crystal & space group & method & remark & result \\
\hline
tetragonal BaHgCdAs$_{2}$ (barium mercury cadmium arsenide) & No. 119 & r2SCAN+rVV10 & - & magnetic moment 0.00 μB per formula unit \\
Sc2NaS3 & No. 194 & r²SCAN & - & total spin moment per formula unit 0.00 μB \\
(SF3)(BF4) & P63mc & r2SCAN+rVV10 & - & magnetic moment 0.00 μB per formula unit \\
CoAu2Cu & C2/m & r²SCAN & another spin order may be lower & net magnetic moment 1.99 μB/formula unit \\
CoCu3 & Cmme & GGA-PBE & another spin order may be lower & total spin moment 1.71 μB/formula unit \\
FeInGaSe4 & I-4 & TM & another spin order may be lower & magnetic moment per formula unit 4.00 μB \\
VHf & Pm-3m & GGA-PBE & not the ground state & magnetic moment 2.25 μB/formula unit \\
trigonal BaCd$_{2}$Sb$_{2}$ (barium cadmium antimonide) & No. 164 & r²SCAN & - & net magnetisation 0.00 μB per formula unit \\
tetragonal intermetallic Cr$_{4}$TlGa & No. 129 & r²SCAN & doubtful & magnetic moment per formula unit 0.18 μB \\
orthorhombic intermetallic Zr$_{6}$Cr$_{3}$Ir$_{2}$Au & No. 65 & r²SCAN & another spin order may be lower & total magnetic moment 3.38 μB/formula unit \\
trigonal LiMgNi$_{5}$Sb$_{2}$ (lithium magnesium nickel antimonide) & No. 156 & r²SCAN & - & net magnetic moment per f.u. 0.00 Bohr magnetons \\
orthorhombic Sn$_{2}$NiF$_{6}$ (tin nickel fluoride) & No. 64 & PBE+U & another spin order may be lower & magnetic moment per formula unit 2.00 μB \\
trigonal LiMnTe$_{2}$ (lithium manganese telluride) & No. 156 & r2SCAN+rVV10 & the magnetic order is undecided & magnetic moment 4.18 μB per formula unit \\
monoclinic intermetallic MnFe$_{4}$Pt$_{2}$Pd$_{3}$ & No. 6 & r²SCAN & another spin order may be lower & magnetic moment 18.55 μB per formula unit \\
orthorhombic TiFe$_{4}$B$_{8}$ (titanium iron boride) & No. 44 & r²SCAN & - & total magnetic moment 10.60 μB per formula unit \\
orthorhombic SrLaPrCo$_{2}$ThO$_{8}$ & No. 28 & HSE & 4f moments left out & total magnetic moment per formula unit 0.00 μB \\
BeTe & F-43m & r2SCAN+rVV10 & - & magnetic moment per formula unit 0.00 μB \\
orthorhombic intermetallic Fe$_{2}$Pd$_{3}$Ni$_{3}$ & No. 47 & vdW-DF-cx & - & total magnetic moment per formula unit 9.17 μB \\
hexagonal ZrTi$_{2}$B$_{6}$ (zirconium titanium boride) & No. 191 & r²SCAN & - & net magnetic moment 0.00 μB per formula unit \\
tetragonal intermetallic Pt$_{3}$PdNi$_{4}$ & No. 99 & HSE & - & net magnetisation 5.16 μB per formula unit \\
YMg3Al5Si3N12 & P1 & r²SCAN & - & magnetic moment per formula unit 0.00 μB \\
Li2EuScF8 & I-4 & r²SCAN & - & net magnetic moment per f.u. 6.0 Bohr magnetons \\
cubic Ca$_{4}$Ru$_{6}$O$_{19}$ (calcium ruthenium oxide) & No. 197 & r²SCAN & - & total magnetic moment 0.00 μB per formula unit \\
triclinic Co$_{4}$(H$_{2}$PO$_{3}$)(H$_{3}$PO$_{2}$)(H$_{2}$PO$_{2}$)$_{2}$Cl$_{5}$·3H$_{2}$O & No. 1 & r2SCAN+U+rVV10 & - & net magnetisation 0.00 μB per formula unit \\
FeCo3 & Pm-3m & HISS & - & net moment per formula unit 8.96 μB \\
tetragonal Cr$_{3}$Mn$_{3}$Zn$_{2}$C$_{2}$ (chromium manganese zinc carbide) & No. 99 & GGA-PBEsol & another spin order may be lower & net magnetisation 5.03 μB per formula unit \\
cubic intermetallic NbAgCo$_{4}$ & No. 216 & optPBE-vdW & doubtful & net magnetic moment 3.32 μB/formula unit \\
rhombohedral intermetallic Fe$_{5}$Ni$_{2}$Be$_{6}$ & No. 166 & GGA-PBEsol & - & net magnetic moment 8.48 μB/formula unit \\
cubic Laves phase SrPd2 & Fd-3m & r²SCAN & - & total spin moment 0.00 μB/formula unit \\
orthorhombic BaBi$_{4}$O$_{9}$ (barium bismuth oxide) & No. 36 & r²SCAN & - & magnetic moment 0.00 μB per formula unit \\
tetragonal cerium tetraboride (CeB$_{4}$) & No. 127 & rev-vdW-DF2 & - & net moment per formula unit 0.00 μB \\
hexagonal intermetallic FeGa$_{2}$Al$_{6}$ & No. 189 & r²SCAN & - & net magnetic moment 0.00 μB/formula unit \\